Computed values

Q: What does DFT-HSE06 give for Ni$_3$TaSi$_2$ [C2/m]?
A: The energy of formation is -0.54 eV/atom.

Task: estimate the DFT-r2SCAN result for Ga$_2$AgCuCa [I-4m2].
Answer: energy of formation -0.29 eV/atom

Task: estimate the LAK result for CuNi$_2$Ta [I4/mmm].
Answer: energy of formation -0.11 eV/atom

Task: estimate the r2SCAN+rVV10 result for Sn$_{15}$Cd$_8$MoMg$_8$As$_{31}$Se [P1].
Answer: energy of formation -0.27 eV/atom

Q: What does DFT-r2SCAN give for Ti4AgAu [P4/mmm]?
A: The energy of formation is -0.20 eV/atom.

Task: estimate the DFT-r2SCAN result for HfCo$_2$O$_6$ [P-31m].
Answer: energy of formation -1.93 eV/atom

Q: What does DFT-r2SCAN give for Fe3CoPt6 [P21/m]?
A: The energy of formation is -0.26 eV/atom.

Q: What does DFT-PBEsol give for Ag$_8$SiS$_6$ [Pna2$_1$] (remark: it relaxed far from the starting structure)?
A: The energy of formation is -0.20 eV/atom.

Task: estimate the DFT (LDA) result for SiAsH [R3m].
Answer: energy of formation -0.03 eV/atom

Task: estimate the MACE-MPA-0 (machine-learned potential) result for Cd$_3$Mg$_2$S$_4$Se [R3m].
Answer: energy of formation -0.93 eV/atom

Q: What does TPSS give for HgGeBiSb [I2$_1$2$_1$2$_1$] (SL with (m, n) = (1, 1)) (remark: doubtful: it includes the strain energy of another functional's geometry)?
A: The energy of formation is 0.17 eV/atom.

Q: What does DFT-r2SCAN give for MnCu14In [Amm2]?
A: The energy of formation is 0.04 eV/atom.

Task: estimate the r2SCAN+rVV10 result for In$_3$CuTe$_5$ [Cm].
Answer: energy of formation -0.36 eV/atom

Task: estimate the DFT-HSE06 result for WCo2 [Fd-3m].
Answer: energy of formation 0.10 eV/atom

Experiment gives Mn3Si (Fm-3m) a formation enthalpy of -137 kJ/mol (298 K).
Q: What does B3LYP give for D03 trimanganese silicide?
A: The energy of formation is 0.02 eV/atom.

Q: What does DFT-r2SCAN give for LiNaB$_2$C$_2$ [P-6m2]?
A: The energy of formation is -0.28 eV/atom.